* In4SnSe7 in Pc: r²SCAN+rVV10 K/μ 2.21, longitudinal sound velocity 2.78 km s⁻¹, shear sound velocity 1.48 km s⁻¹, Debye sound velocity v_D 1.65 km s⁻¹, T_Debye 156 K, minimum lattice thermal conductivity κ_min 0.32 W m⁻¹ K⁻¹
* CdAsBr in P21/m, #11: r²SCAN+rVV10 shifted to the HSE06 gap calculated excess of the optical onset over the energy gap 0.21 eV, energy at which direct absorption first reaches 10 per micrometre 2.98 eV, optical absorption coefficient for vertical transitions at a wavelength of 589 nm 3.0 per μm, ideal solar cell efficiency for a 0.5 μm thick absorber with direct absorption only 22.6 %
* Zr3Ti5N8 in R-3m, O substituting for N (site 1 of 4), 4.17% O: HSE06 density of states N(E) averaged over approximately E_F ± 0.4 eV 0.307 states/eV per atom
* MgGeTe2 in R-3m, Ge on Mg's site, in the growth that favours it most: r²SCAN+rVV10 with HSE06 band edges (remark: further charges may be stable; Its formation energy is below zero at every Fermi level, so either the crystal takes up this defect in bulk, or a competing phase that would limit it isn't listed) defect formation energy with E_F halfway between the VBM and CBM -0.34 eV
* BaK2GeSe4 in I-42m, #121: r²SCAN+rVV10 shifted to the HSE06 gap refractive index extrapolated to infinite wavelength 2.24, high-frequency relative permittivity 5.03, refractive index at 589 nm 2.38, long-wavelength refractive-index anisotropy 0.057, birefringence at a wavelength of 589 nm 0.068, energy at which direct absorption first reaches 1 per micrometre 3.16 eV
* Ni9Cr2Mo in P4/mmm, #123: r2SCAN Mo 4d contribution to N(E_F) in states per eV per Mo atom 1.29, Cr 3d contribution to N(E_F) in states per eV per Cr atom 1.23, Ni 3d contribution to N(E_F) in states per eV per Ni atom 0.65
* Pt (001)/GaN (11−20) interface: r²SCAN+rVV10 with HSE06 band edges n-SBH 1.60 eV; vs lab value: Pt on GaN: Schottky barrier for electrons 0.81 eV (film, 1e+18 carriers per cm³, effective barrier, n+ GaN, conventional HCl/buffered HF clean, interfacial native oxide, forward I-V)
* Sn4HfS6Se4 in P3m1, #156: rVV10 softest optical mode frequency at q = 0 (negative if unstable) 13.47 cm^-1
* kyanite (Al2SiO5), N at the O position (N_{O}), 2i position, fractional coordinates 0.26, 0.5, 0.72: HSE06 emission bandwidth at room temperature for electron capture by a center of charge 0 0.88 eV
* NbScB4 in Immm, #71: r2SCAN Sc 3d contribution to N(E_F) in states per eV per Sc atom 0.17, Nb 4d contribution to N(E_F) in states per eV per Nb atom 0.40, B 2p contribution to N(E_F) in states per eV per B atom 0.045
* Hf3Pd4Sb4 in I-42m: r2SCAN (remark: signs depend on the cell's orientation) piezoelectric matrix element e14 (stress-charge form) 0.13 C/m2, piezoelectric matrix element e36 (stress-charge form) 0.15 C/m2
* Sc2TlF7 in Cmmm, #65: r2SCAN average phonon frequency of the Tl atoms 46 cm^-1, average phonon frequency of the Sc atoms 303 cm^-1, average phonon frequency of the F atoms 275 cm^-1